At the PBEsol level, Sn₃Zn₄SiP₈ (space group C2) shows a unit-cell volume of 683.9 Å³ and a number of formula units Z of 2.

According to SevenNet-0 (machine-learned potential), TaWN2 (space group P3m1) has a unit-cell volume (4 atoms) of 50.35 Å³.

According to PET-OMat-S (machine-learned potential), Zr₄CN₃ (space group Pm3̄m) has a unit-cell volume of 98.85 Å³ and a number of atoms in the cell of 8.

According to optB88-vdW, BiZn₅Ba₄ (space group C2/m) has a unit-cell volume of 641.6 Å³ and a number of formula units Z of 2.

According to r2SCAN+D4, Cl₂·2H₂O (space group Cm) has a unit-cell volume (16 atoms) of 240.0 Å³.

According to r2SCAN+U, Mo₂VFrO₈ (space group P3̄m1) has a unit-cell volume of 235.4 Å³ and a number of formula units Z of 1.

At the r2SCAN level, Ba₂CuAs₂O₈ (space group P1̄) shows a unit-cell volume of 199.0 Å³ and a number of atoms in the cell of 13.

At the r2SCAN+rVV10 level, HgS₂O₆F₂ (space group P3̄) shows a unit-cell volume of 159.5 Å³, a number of formula units Z of 1 and a volume per atom of 14.50 Å³.